Simulation summary

We ran r2SCAN, of the electrons alone, at long wavelengths on LuAlF₆ (P2₁/c) and found that its index of refraction is 1.401 and its refractive index anisotropy (Δn) is 0.001.
When KNaTi₂O₄ (R3̄m) (double counting: following, kelvin: 600) is calculated with PBEsol+DMFT at 600 K, paramagnetic, the band gap of the paramagnetic state from DMFT is 0.0 eV, the DMFT quasiparticle mass enhancement m*/m_b is 1.9, the coefficient of the T-linear electronic heat capacity per formula unit in DMFT is 24.3 mJ/(mol K²), the max. long-lived local moment m_z (DMFT, PM phase) is 0.5 Bohr magnetons and the largest unscreened (instantaneous) local moment along one axis within DMFT is 1.35 Bohr magnetons.
When Sr₂Pb₂TeBr₆ (Imm2) is calculated with HSE06+D3, the calculated energy gap is 3.06 eV.
We ran DFT-r2SCAN on MgMnN₂ (Pnma) and found that its largest site-resolved magnetic moment is 2.46 Bohr magnetons, its saturation magnetization is 0.00 T and its energy of the lowest non-ferromagnetic order relative to the ferromagnetic state is -27.3 meV per magnetic atom.
When Lu₄ReRu (P4/mmm) is calculated with DFT-r2SCAN, the cell volume per atom is 22.9 Å3/atom.
We ran DFT-r2SCAN on Ta₂Nb₆Os₇B₂ (Cmmm) and found that its formation energy from the elements is -0.35 eV/atom.
We ran DFT-r2SCAN on NaCaIBr₂ (Cmcm) and found that its formation energy from the elements is -1.94 eV/atom.
When a 2D sheet of hexagonal GaTe (P6₃/mmc) (2 monolayers) is calculated with DFT (LDA), the cleaving energy is 0.15 J/m^2.
We ran DFT-r2SCAN on SrMnAsF (P4/nmm) and found that its largest site-resolved magnetic moment is 3.93 Bohr magnetons, its saturation magnetization is 0.00 T and its energy of the lowest non-ferromagnetic order relative to the ferromagnetic state is -479 meV per magnetic atom.
We ran optB86b-vdW on Li₂SnO₂ (P2₁/m) and found that its ρ is 3.97 g/cc and its decomposition energy (negative if stable) is 136 meV per atom.
When Ca₅La₄C (R3m) is calculated with DFT-PBE, the magnetization M is 0.00 Bohr magnetons per atom.
When NaNbTe₂ (P6₃/mmc) is calculated with r2SCAN+rVV10 with independent particles and G0W0's gap, at 1064 nm, the refractive-index anisotropy Δn at 1064 nm (when below the direct energy gap) is 1.433 and the index of refraction at λ = 1064 nm (if hν is below the direct bandgap) is 4.17.
When TlPbBiF₆ (Imm2) is calculated with DFT-r2SCAN, the cell volume per atom is 17.6 Å3/atom.
We ran DFT-HSE06 on Tl₂CdSiS₄ (I4̄2m) and found that its calculated minimum direct energy gap is 1.64 eV and its calculated energy gap including spin-orbit interaction is 1.39 eV.
We ran rVV10 on a 2D sheet of SnCuO₂ (Cm) (1L) and found that its cleaving energy is 0.49 J/m^2.
When NaNbN₂ (Fd3̄m) is calculated with r2SCAN+rVV10, the m_h* along the heaviest direction is 1.23 mₑ, the energy separation between the highest and second-highest valence bands at the VBM k-point is 0.00 eV, the minimum energy separation to the next conduction band for states near the CBM is 0.00 eV and the smallest separation ΔE_min to the next band for near-edge hole states is 0.00 eV.
We ran DFT-r2SCAN on hcp Mg (P6₃/mmc) ((0001) plane strained biaxially by -3%) and found that its average DOS within approximately ±0.2 eV of the Fermi level is 0.363 states/eV per atom, its average electron speed at the Fermi level is 9.724 10⁵ m/s, its polarization-averaged intraband plasma energy is 7.418 eV, its basal-plane Drude plasma energy ħω_p is 6.878 eV, its c-axis unscreened plasma energy is 8.393 eV and its product of resistivity and electron mean free path, averaged over directions is 10.47 10⁻¹⁶ Ω m².
We ran PET-OMAD-S (machine-learned potential) on GaAlPSb (P3m1) and found that its cell volume per atom is 24.1 Å3/atom.
When Tl3AgCr4O14 (C2/c) is calculated with r2SCAN+rVV10, the magnetization M is 0.00 Bohr magnetons per atom.
We ran r2SCANh on tetragonal SrHfO₃ and found that its cell volume per atom is 13.6 Å3/atom.
We ran r2SCAN+D4 on PICl₆ (P4̄2₁m) and found that its formation energy from the elements is -0.69 eV/atom.
We ran DFT-PBEsol on Mg₂Zn₂Mo₅N₉ (R3m) and found that its cell volume per atom is 9.8 Å3/atom.
When ScGa(CN₂)₃ (P6̄c2) is calculated with DFT-r2SCAN, the cell volume per atom is 12.3 Å3/atom.
We ran DFT-HSE06 on Cd₂ZnTeO₆ (R3) and found that its formation energy from the elements is -1.19 eV/atom.
When Ti3Fe3C (Fd-3m) is calculated with DFT-r2SCAN, the magnetization M is 0.65 Bohr magnetons per atom.
We ran DFT-r2SCAN on AlTaWO₇ (R3m) and found that its formation energy from the elements is -2.79 eV/atom.
We ran DFT-r2SCAN on Rh2IrSn (I4/mmm) and found that its ρ is 14.10 g/cc, its cohesive energy E_c is 5.47 eV/atom and its total DOS at the Fermi energy is 1.199 per eV per atom.
When Cs2Na3(CN2)2(N3) (Cm) is calculated with DFT-r2SCAN, the formation energy from the elements is -0.42 eV/atom.
When Sr3(AsO4)2 (R-3m) is calculated with DFT-PBE, the calculated energy gap is 3.96 eV.
We ran DFT-r2SCAN on NaMoO₂(AsO₄) (Pca2₁) (remark: without LO-TO splitting) and found that its highest-frequency Γ mode without LO–TO splitting is 994 cm^-1.
When Sc₅Pt₂Sb (I4/mcm) is calculated with DFT-r2SCAN, the ρ is 7.25 g/cc, the decomposition energy (negative if stable) is 24 meV per atom, the cohesive energy E_c is 5.30 eV/atom and the total DOS at the Fermi energy is 0.65 per eV per atom.
When BaB₂O₄ (P1̄) is calculated with DFT-r2SCAN, the ρ is 4.42 g/cc, the decomposition energy (negative if stable) is 7 meV per atom and the cohesive energy E_c is 6.58 eV/atom. In the lab, BaB2O4 (R3c) shows a density of 3.74 g/cm³.